Cu6Hg3As4S12 (space group R3), F on S's site, site 9b at 0.11 0.34 0.72 by r2SCAN with HSE06 band edges -> E(+/-) - E_VBM 0.38 eV, E_CBM - E(+/-) 0.87 eV
a-Ta28.57O71.43, interstitial sodium (Na_i), mean value for the sites sampled by HSE (remark: this method failed its lab check; a learned potential made the glass; the carrier often lies away from the defect) -> E(+/0) - E_VBM 4.52 eV, E_CBM - E(+/0) 0.36 eV
Cu2ZnGeSe2S2 (space group Pmn21, orthorhombic), fluorine atom occupying a selenium lattice site (F_Se) by r2SCAN with HSE06 band edges -> E(+/-) - E_VBM 0.80 eV, E_CBM - E(+/-) 0.65 eV
hexagonal lanthanum oxide (space group P-3m1, trigonal), platinum atom occupying a lanthanum lattice site (Pt_La) by r2SCAN with HSE06 band edges (remark: further charges may be stable) -> E(-/3-) - E_VBM 3.33 eV, E_CBM - E(-/3-) 1.96 eV
distorted perovskite strontium hafnium sulfide, hafnium self-interstitial (Hf_i) by r2SCAN with HSE06 band edges (remark: further charges may be stable) -> E(4+/3+) - E_VBM 1.77 eV, E_CBM - E(4+/3+) 0.55 eV, E(2+/+) - E_VBM 2.26 eV, E_CBM - E(2+/+) 0.06 eV
YCuSe2 (space group C2/m), Y on Cu's site by r2SCAN with HSE06 band edges (remark: further charges may be stable) -> E(2+/+) - E_VBM 1.41 eV, E_CBM - E(2+/+) 0.56 eV, E(+/0) - E_VBM 1.83 eV, E_CBM - E(+/0) 0.13 eV
BaBi2O6 (space group P-31m, trigonal), potassium atom occupying a barium lattice site (K_Ba) by r2SCAN with HSE06 band edges -> E(+/0) - E_VBM 0.78 eV, E_CBM - E(+/0) 2.04 eV, E(0/-) - E_VBM 0.94 eV, E_CBM - E(0/-) 1.87 eV
Cu8SiSe6 (space group Pmn21, orthorhombic), magnesium atom occupying a copper lattice site (Mg_Cu), Wyckoff position 2a (0, 0.09, 0) by r2SCAN with HSE06 band edges (remark: By its imaginary polar vibration the perfect crystal would distort at 0 K, and these numbers are for the undistorted form) -> E(+/0) - E_VBM 1.28 eV, E_CBM - E(+/0) 0.01 eV
AgCd2InS4 (space group I-42m, tetragonal), interstitial hydrogen (H_i) by r2SCAN+rVV10 with HSE06 band edges (remark: further charges may be stable) -> E(+/-) - E_VBM 1.70 eV, E_CBM - E(+/-) 0.06 eV
potassium metatitanate (K2TiO3) (space group Cmcm, orthorhombic), tantalum atom occupying a titanium lattice site (Ta_Ti) by r2SCAN with HSE06 band edges (remark: further charges may be stable) -> E(+/0) - E_VBM 3.78 eV, E_CBM - E(+/0) 1.41 eV
Ca4Ta2O9 (space group P21/c, monoclinic), interstitial hydrogen (H_i) by HSE -> E(+/-) - E_VBM 4.37 eV, E_CBM - E(+/-) 1.21 eV
SrCa5O6 (space group C2/m, monoclinic), holmium atom occupying a calcium lattice site (Ho_Ca), crystallographic site 2d, (x, y, z) = (0, 0.5, 0.5) by r2SCAN with HSE06 band edges (remark: 4f levels left out) -> E(+/0) - E_VBM 5.16 eV, E_CBM - E(+/0) 0.03 eV
zinc-blende gallium arsenide (space group F-43m, cubic), arsenic-on-gallium antisite defect next to a tellurium atom occupying an arsenic lattice site (As_Ga–Te_As) by HSE -> E(+/0) - E_VBM 1.34 eV, E_CBM - E(+/0) 0.01 eV
chalcopyrite BeSiAs2, carbon atom occupying an arsenic lattice site (C_As) by HSE -> E(0/-) - E_VBM 0.06 eV, E_CBM - E(0/-) 1.60 eV
HT-clinoenstatite magnesium metasilicate, cerium atom occupying a magnesium lattice site (Ce_Mg), on the 4e position, fractional coordinates 0, 0.74, 0.25 by HSE (remark: further charges may be stable) -> E(2+/+) - E_VBM 1.50 eV, E_CBM - E(2+/+) 5.08 eV, E(+/0) - E_VBM 6.51 eV, E_CBM - E(+/0) 0.07 eV
AgCuCdSnSe4 (space group I-4, tetragonal), silver-on-cadmium antisite defect (Ag_Cd) by r2SCAN+rVV10 with HSE06 band edges -> E(0/-) - E_VBM 0.05 eV, E_CBM - E(0/-) 0.56 eV
ZnTi(BO3)2 (space group P21/c, monoclinic), beryllium atom occupying a boron lattice site (Be_B) by HSE -> E(+/-) - E_VBM 0.94 eV, E_CBM - E(+/-) 3.45 eV
orthorhombic magnesium germanium nitride (space group Pna21, orthorhombic), germanium self-interstitial (Ge_i) by HSE -> E(0/-) - E_VBM 3.17 eV, E_CBM - E(0/-) 0.97 eV
TiSnO3 (space group P21/m, monoclinic), titanium-on-tin antisite defect (Ti_Sn) by HSE -> E(2-/3-) - E_VBM 2.77 eV, E_CBM - E(2-/3-) 0.31 eV
Sr2P2S6 (space group P21/c, monoclinic), chlorine atom occupying a sulfur lattice site (Cl_S), on the 4e position, fractional coordinates 0.36, 0.5, 0.26 by r2SCAN with HSE06 band edges (remark: further charges may be stable) -> E(+/0) - E_VBM 2.09 eV, E_CBM - E(+/0) 2.18 eV, E(0/-) - E_VBM 2.14 eV, E_CBM - E(0/-) 2.13 eV
SrZnAsF (space group P4/nmm), F on As's site by DD-RSH-CAM (remark: further charges may be stable) -> E(2+/0) - E_VBM 0.50 eV, E_CBM - E(2+/0) 1.45 eV
K3Au3Sb2 (space group R-3m, rhombohedral), vacancy on the gold sublattice (V_Au) by r2SCAN+rVV10 with HSE06 band edges -> E(+/0) - E_VBM 0.60 eV, E_CBM - E(+/0) 0.80 eV, E(0/-) - E_VBM 0.71 eV, E_CBM - E(0/-) 0.68 eV
zinc pyroarsenate (Zn2As2O7) (space group C2/c, monoclinic), vacancy on the arsenic sublattice (V_As), crystallographic site 8f, atomic coordinates (0.1, 0.0, 0.31) by r2SCAN with HSE06 band edges -> E(3+/2+) - E_VBM 0.54 eV, E_CBM - E(3+/2+) 3.66 eV, E(2+/+) - E_VBM 1.48 eV, E_CBM - E(2+/+) 2.72 eV, E(+/-) - E_VBM 1.75 eV, E_CBM - E(+/-) 2.44 eV
K3PaSn2S6 (space group C2/m, monoclinic), indium atom occupying a tin lattice site (In_Sn) by r2SCAN+rVV10 with HSE06 band edges -> E(+/0) - E_VBM 0.99 eV, E_CBM - E(+/0) 1.06 eV, E(0/-) - E_VBM 1.01 eV, E_CBM - E(0/-) 1.05 eV